Computed values

We ran DFT-r2SCAN on TaRu2Au (P4/mmm) and found that its L* value is 83, its redness (a*) is -2, its yellowness (b*) is -1 and its CIE 1976 a,b chroma is 2. We ran HSE06 + SOC on electron carriers in MoP2 (Cmc21) and found that its thermopower at room temperature for a doping level of 1e+18 cm⁻³ is 3 μV K⁻¹, its thermopower at room temperature for a doping level of 1e+19 cm⁻³ is 3 μV K⁻¹, its thermopower at room temperature for a doping level of 1e+20 cm⁻³ is 3 μV K⁻¹ and its thermopower at room temperature for a doping level of 1e+21 cm⁻³ is -11 μV K⁻¹.